DFT results

formula; space group; method; result
BaCeCo₂O₆; P4/mmm, tetragonal; PBEsol; "cell volume V 109.3 Å³; number of formula units Z 1; volume per atom 10.93 Å³"
NiPtSn2; P-3m1; SevenNet-0 (machine-learned potential); "cell volume V 77.69 Å³; number of atoms in the cell 4; volume per atom 19.42 Å³"
Sn3Si5; P-43m; GFN1-xTB (tight binding); "cell volume V 204.7 Å³; number of formula units Z 1"
MoBe₁₆Sn₇Ge₈As₃₂; P4̄, tetragonal; r²SCAN; cell volume V (64 atoms) 1338 Å³
alpha-PbO2-type MgF₂; -; PET-MAD-S 1.6+D3(BJ) (machine-learned potential); "cell volume V 126.5 Å³; number of formula units Z 4"
Mo2SiGe3; Amm2; r²SCAN-L; "cell volume V 178.0 Å³; number of formula units Z 2; volume per atom 14.83 Å³"
SrCa4S5; C2/m; PBEsol; "cell volume V 463.8 Å³; number of formula units Z 2"
B₂NAs; Pmn2₁, orthorhombic; GFN1-xTB (tight binding); cell volume V (8 atoms) 76.01 Å³